First-principles data

NaCaTaS$_4$ [P2$_1$/m] by r2SCAN+rVV10 shifted to the HSE06 gap → long-wavelength index of refraction 2.26, high-frequency dielectric constant ε$_∞$ 5.09, refractive index at a wavelength of 589 nm 2.39, Δn(λ → ∞) 0.088, optical birefringence at 589 nm 0.108, ν$_d$ 13
AgCuZn2 [I4/mmm] by DFT (PBEsol) → Θ$_D$ (elastic) 257.9 K
YMoFe$_{11}$ [Imm2] by r2SCAN with spin–orbit coupling → m$_{orb}$(Y) for M ∥ c -0.003 μB, μ$_{orb}$ of Y (spins ∥ b) -0.004 μB
TiW$_2$ [P6$_3$/mmc] by vdW-DF-C09 → DOS within ~0.4 eV of E$_F$ 0.601 states/eV per atom
Ba3Ir2Zn7 [I4/mmm] by DFT (r2SCAN) → interband imaginary permittivity ε″ at 0.5 eV 61, interband imaginary permittivity ε″ at 0.75 eV 21, interband imaginary permittivity ε″ at 1 eV 9.7, interband imaginary permittivity ε″ at 1.25 eV 5.7, interband imaginary permittivity ε″ at 1.5 eV 7.2, interband imaginary permittivity ε″ at 2 eV 6.7
NbNiSn [F$\bar{4}$3m], at 3 GPa by HSE12s → lowest optical phonon frequency at Γ (imaginary shown as negative) 208.4 cm-1
Nd$_2$NiSb$_2$ [P6$_3$mc] by hybrid DFT (HSE06) (remark: 4f levels left out) → calculated E$_{gap}$ 0.00 eV
Ta$_3$Y gate on ZrO$_2$ by DFT (r2SCAN) (remark: a learned potential made the glass; this method failed a lab check: effective work function on HfO₂) → effective gate work function φ$_m$,eff 3.599 eV
Ba3Zn2In2Ge4 [P-3m1] by DFT (r2SCAN) → volume-specific absorption cross-section σ$_{abs}$/V of a small sphere in H₂O (400–700 nm) 12 μm²/μm³, volume-specific absorption cross-section σ$_{abs}$/V of a small sphere in H₂O (700–1350 nm) 3.1 μm²/μm³
LiYW2O8 [P2/c], (100) surface, ending in half a plane of Li over O, from the bulk band edges by DFT (r2SCAN) → surface electron affinity χ 3.52 eV
Sr$_2$Pd$_5$Ga$_5$ [Pmmm] by DFT (r2SCAN) → CIELAB lightness 80, a* value 4, CIELAB yellow-blue coordinate b* 8, C* (CIELAB color) 8
Sr2GaSnSe5 [Cmc21] by r2SCAN+rVV10 → product of resistivity and electron mean free path along the least favourable axis 87.5 ×10⁻¹⁶ Ω m²
m-HfO$_2$, pair made of nitrogen in an interstitial position and hafnium-site tin by DFT (r2SCAN) (remark: Sn_Hf–N_i(+5) may not be converged) → metastable transition level (4+/5+) above E$_v$ -0.39 eV
Rb$_2$Te$_5$(0 0 1) surface [C2/m], slab thickness = 10.2 Å by HSE12 → surface electron affinity χ 2.37 eV
Sc$_3$MgPt$_2$ [P4/mmm] by DFT (r2SCAN) → reflectance dip wavelength 400 nm, minimum reflectance of the dip 27 %
TaNbB(1 1 0) surface [Cmcm], Nb termination above Ta by DFT (r2SCAN) → outward shift δz of outer Nb atoms with respect to mid-slab -0.21 angstrom
LaTaON$_2$ [P1] by r2SCAN shifted to the HSE06 gap → calculated onset energy in excess of the band gap E$_g$ 0.31 eV, E$_{onset}$ (direct absorption, α = 10/μm) 2.81 eV, direct contribution to the absorption coefficient at 589 nm 0.00 per μm, ideal solar cell efficiency η (thickness L = 0.5 μm, direct absorption) 10.6 %
Ce$_2$MnO$_2$Te$_2$ [C2/m] by DFT (r2SCAN) → Bader partial charge averaged over Ce sites 1.93 e, Bader partial charge averaged over Mn sites 1.23 e, Bader partial charge averaged over O sites -1.35 e, Bader partial charge averaged over Te sites -1.19 e
HgGaF5 [Immm] by DFT (r2SCAN) → m$_e$* 0.44 m₀
La5Zn2Sn [I4/mcm] by DFT (r2SCAN) → net μ$_{spin}$ (SOC) 0.84 μB per formula unit
MgPd$_2$Sn [P4/mmm] by DFT (r2SCAN) → average QTAIM atomic volume of Mg 5.6 Å3, average QTAIM atomic volume of Pd 21.4 Å3, average QTAIM atomic volume of Sn 18.7 Å3
amorphous Zr–Ba–Ti–O (21.3 at.% Zr, 12.4 at.% Ba, 3.7 at.% Ti and 62.5 at.% O) by r2SCAN+rVV10 (remark: a learned potential made the glass; this method failed its lab check; its conductivities tend to be low) → κ at 300 K in the Allen-Feldman model 0.670 W/mK, α(300 K) 0.320 mm²/s
Fm-3m NaF(100) on R-3c GaF3(01-12) by r2SCAN+rVV10 → work per unit area to separate the interface into two free surfaces 0.187 J/m², closest atomic contact across the interface 2.48 angstrom, interface dipole -0.0263 eV
L12 TiPd$_3$, (001) biaxial strain, ε$_∥$ = +2%, ε$_⊥$ = 0 by DFT (PBEsol) → lowest optical phonon frequency at Γ (imaginary shown as negative) 123.3 cm-1